Computed values

(1 0 1) Ni1 Sc1 Si1 surface (space group Pnma, orthorhombic) by RPBE => non-dissociative N2 adsorption energy with the RPBE functional -0.33 eV